According to rigid-ion Morse (force field), rhombohedral NiO [R$\bar{3}$m] has a cell volume V (hexagonal axes, 6 atoms) of 55.16 Å³.

At the optB88-vdW level, orthorhombic Nb$_2$Mo$_2$CN$_2$ [Imm2] shows a cell volume V of 163.5 Å³ and a number of formula units Z of 2.

According to PET-OMat-S (machine-learned potential), rhombohedral ordered Cd$_{0.8}$Hg$_{0.2}$S [R3m] has a cell volume V (hexagonal axes) of 789.3 Å³, a number of atoms in the cell of 30 and a volume per atom of 26.31 Å³.

According to r2SCAN+rVV10, Ba2 Cu1 O6 Te1 [C2/m] has a cell volume V of 560.0 Å³ and a number of formula units Z of 4.

At the B3LYP level, iridarsenite (IrAs$_2$) [P2$_1$/c] shows a cell volume V of 219.6 Å³ and a number of atoms in the cell of 12.

According to r2SCAN+D3(BJ), tetragonal K$_2$SrSnS$_4$ [I$\bar{4}$2m] has a cell volume V (Z = 2) of 419.7 Å³.

At the r2SCAN meta-GGA level, tetragonal TaMo$_4$C [P4/nmm] shows a cell volume V (72 atoms) of 1021 Å³ and a volume per atom of 14.18 Å³.

According to r2SCAN+rVV10, orthorhombic Zn$_2$SiO$_4$ [Pbam] has a cell volume V of 126.2 Å³ and a number of atoms in the cell of 14.

At the DFT (PBE) level, tetragonal Fe$_2$IrPt [P4/mmm] shows a cell volume V of 54.48 Å³, a number of formula units Z of 1 and a volume per atom of 13.62 Å³.

According to r2SCAN+U, cubic Li$_6$CoBr$_8$ [Fm$\bar{3}$m] has a cell volume V (60 atoms) of 1307 Å³.

According to PET-OMat-S (machine-learned potential), Heusler LiAg$_2$Sn has a cell volume V of 300.1 Å³ and a number of formula units Z of 4.

At the r2SCAN meta-GGA level, ZrTa2C3 [P-3m1] shows a cell volume V (Z = 2) of 140.6 Å³.

According to DFT (PBEsol), trigonal BaMgZn$_2$Ga$_2$ [P$\bar{3}$m1] has a cell volume V (Z = 1) of 129.1 Å³.

At the r2SCAN meta-GGA level, cubic La$_3$Bi [Pm$\bar{3}$m] shows a cell volume V (Z = 1) of 130.2 Å³.

According to PBEsol+D3(BJ), rhombohedral ordered Cd$_{0.5}$Hg$_{0.5}$S [R3m] has a cell volume V (hexagonal axes, 24 atoms) of 590.5 Å³.

At the MACE-MPA-0+D3(BJ) (machine-learned potential) level, In2Ga2PAs3 [Pm] shows a cell volume V (8 atoms) of 199.5 Å³.